{"compound": "CsSiS3", "space_group": "P-1", "system": "uniaxial [100] strain of +1.5%", "method": "r²SCAN0", "theoretical direct band gap [eV]": 4.459}
{"compound": "Zr3GeB", "space_group": "Cmcm", "method": "r²SCAN", "Re(ε) at 633 nm": 1.8, "absorptive part ε2 of the complex permittivity for 633 nm light": 16}
{"compound": "K2MoS4 (potassium tetrathiomolybdate)", "space_group": "Pnma", "method": "r²SCAN+rVV10", "root-mean-square displacement of K along one axis at 0 K [angstrom]": 0.071, "root-mean-square displacement of Mo along one axis at 0 K [angstrom]": 0.042, "root-mean-square displacement of S along one axis at 0 K [angstrom]": 0.068}
{"compound": "FeZnCuLaO6", "space_group": "Pc", "method": "r²SCAN+U", "mean Fe spin moment together with the spin it induces in its surroundings [μ_B]": 4}